Calculated properties

Cd₆RhO₈ [Fm-3m, no. 225]
functional: r2SCAN meta-GGA
unit-cell volume: 807.0 Å³
number of formula units Z: 4

ThGaSi [I-4m2, no. 119]
functional: DFT (PBEsol)
unit-cell volume: 249.5 Å³
number of formula units Z: 4

LaCuO₂ [P6₃/mmc, no. 194]
functional: PBEsol+U
unit-cell volume (Z = 2): 143.6 Å³

CsSc2W6Si6N18 [Amm2]
functional: r2SCAN meta-GGA
unit-cell volume (132 atoms): 1655 Å³
volume per atom: 12.54 Å³

RhCoHgAl [F-43m]
functional: DFT-LDA
unit-cell volume: 221.8 Å³
number of atoms in the cell: 16

Fr₃LiPb₄ [Cmcm, no. 63]
functional: r2SCAN meta-GGA
unit-cell volume (32 atoms): 1434 Å³

HgPtF₆ [R-3m, no. 166]
functional: DFT (PBEsol)
remark: doubtful
unit-cell volume (hexagonal axes, Z = 3): 366.2 Å³

cadmium selenide [R3m, no. 160]
functional: DFT (PBEsol)
unit-cell volume (hexagonal axes): 675.1 Å³
number of formula units Z: 12

Ti₂Ta₅ [I4/mmm, no. 139]
functional: r2SCAN meta-GGA
unit-cell volume (Z = 2): 250.0 Å³
volume per atom: 17.86 Å³

TlPuBr6 [R-3]
functional: r2SCAN+rVV10
unit-cell volume (hexagonal axes): 788.2 Å³
number of atoms in the cell: 24

Ag5Zn [Pmmm]
functional: GAM
unit-cell volume: 111.7 Å³
number of atoms in the cell: 6

Cs₄Rb₂MgV₂O₈Te [P-3m1, no. 164]
functional: r2SCAN meta-GGA
unit-cell volume (18 atoms): 474.5 Å³

Ti2TaMoCo12 [Fmm2]
functional: DFT (PBEsol)
unit-cell volume (64 atoms): 722.6 Å³

PbVO3 [P4mm]
functional: HSE06 hybrid DFT
unit-cell volume: 70.45 Å³
number of atoms in the cell: 5

LaCuZn₂ [F-43m, no. 216]
functional: r2SCAN meta-GGA
unit-cell volume: 308.5 Å³
number of atoms in the cell: 16

Al₇CrO₁₀(OH)₄ [P1, no. 1]
functional: r2SCAN+U
unit-cell volume: 201.0 Å³
number of formula units Z: 1
volume per atom: 7.730 Å³